Computed values

Calculations on orthorhombic Li3NbS2Te2 [Cmm2] with PBEsol yield a volume of the unit cell of 412.5 Å³ and a number of formula units Z of 2. With PBE+D3(BJ), we obtain for W4SSe7 [Cm] a cell volume of 469.7 Å³ and a number of formula units Z of 2. Calculations on monoclinic Ba2SrIn2As4 [C2/m] with r2SCAN+rVV10 yield a unit cell volume (18 atoms) of 536.9 Å³. Calculations on ScBi [Pm-3m] with WC yield a unit cell volume of 49.40 Å³, a number of atoms in the cell of 2 and a volume per atom of 24.70 Å³. With r2SCAN, we obtain for WSe3 [Im-3] a volume of the unit cell (Z = 8) of 716.2 Å³. Calculations on orthorhombic CdZn2O3 [Imm2] with r2SCAN yield a cell volume of 157.2 Å³, a number of atoms in the cell of 12 and a volume per atom of 13.10 Å³. Calculations on rhombohedral YAuO2 [R-3m] with HSE06 yield a cell volume V (hexagonal axes, Z = 3) of 197.5 Å³. With r2SCAN, we obtain for zabuyelite (lithium carbonate) a conventional cell volume (24 atoms) of 232.1 Å³. With MACE-MPA-0 (machine-learned potential), we obtain for tetragonal KIn2CSb [P4mm] a cell volume V of 146.5 Å³, a number of formula units Z of 1 and a volume per atom of 29.29 Å³. With PBEsol, we obtain for cubic Mn4Pt4BiSb3 [P-43m] a volume of the unit cell (12 atoms) of 236.5 Å³. Calculations on MAX-phase Zr2InN with PET-OMat-S (machine-learned potential) yield a cell volume of 141.5 Å³ and a number of atoms in the cell of 8. With BLYP, we obtain for HgCdSe2 [I-42d] a cell volume of 500.2 Å³, a number of atoms in the cell of 16 and a volume per atom of 31.26 Å³. With LDA, we obtain for hexagonal SrCu2 [P6/mmm] a unit cell volume (3 atoms) of 61.04 Å³ and a volume per atom of 20.35 Å³. With r2SCAN+D3, we obtain for scheelite-type sodium periodate a unit cell volume (24 atoms) of 326.2 Å³. With LDA, we obtain for monoclinic Cu2CdSnSe3Te [Cm] a unit cell volume of 396.7 Å³ and a number of formula units Z of 2. With PET-OMat-S (machine-learned potential), we obtain for orthorhombic GaAl2Sb3 [Imm2] a unit cell volume of 362.0 Å³ and a number of formula units Z of 2. With PBEsol, we obtain for trigonal SrSnSO6 [P312] a cell volume V (9 atoms) of 114.9 Å³. Calculations on monoclinic HfSSe [C2/m] with rev-vdW-DF2 yield a cell volume V of 563.5 Å³, a number of formula units Z of 8 and a volume per atom of 23.48 Å³. Calculations on rhombohedral Nb3Ta2Mo2 [R-3m] with r2SCAN+SOC yield a unit cell volume (hexagonal axes) of 361.4 Å³ and a number of formula units Z of 3. With r2SCAN, we obtain for TlTiSbO6 [P312] a unit cell volume of 110.4 Å³ and a number of formula units Z of 1. Calculations on IrInSn [P4/nmm] with PBEsol yield a unit cell volume (Z = 2) of 126.8 Å³. Calculations on hexagonal RbYbS2 [P63/mmc] with HSE06 yield a unit cell volume of 209.7 Å³ and a number of formula units Z of 2. With WC, we obtain for WMoSe6 [P4mm] a volume of the unit cell (8 atoms) of 264.0 Å³ and a volume per atom of 32.99 Å³. With r2SCAN, we obtain for tetragonal KMn2Be2As3 [P4mm] a cell volume V (Z = 1) of 156.8 Å³. Calculations on orthorhombic BiFePaO6 [Cmm2] with r2SCAN+U yield a unit cell volume (Z = 4) of 495.0 Å³. Calculations on orthorhombic MgNpRuO6 [Pmmm] with r2SCAN yield a unit cell volume (9 atoms) of 134.3 Å³ and a volume per atom of 14.92 Å³. With LDA, we obtain for rhombohedral ordered KCl0.5I0.5 [R-3m] a unit cell volume (hexagonal axes) of 396.6 Å³ and a number of atoms in the cell of 12. With r2SCAN+rVV10, we obtain for LiBH4 [F-43m] a cell volume of 195.4 Å³, a number of atoms in the cell of 24 and a volume per atom of 8.140 Å³. Calculations on Ag3CuF8 [R-3m] with vdW-DF2 yield a unit cell volume (hexagonal axes) of 493.6 Å³, a number of formula units Z of 3 and a volume per atom of 13.71 Å³. Calculations on trigonal LiNi2Ge2 [P-3m1] with r2SCAN yield a cell volume V of 66.35 Å³ and a number of atoms in the cell of 5. Calculations on RhNi6Cu [P4/mmm] with PBEsol yield a unit cell volume of 87.60 Å³, a number of atoms in the cell of 8 and a volume per atom of 10.95 Å³. Calculations on Cr(BF4)Cl [C2/m] with r2SCAN+U+rVV10 yield a cell volume (28 atoms) of 413.8 Å³.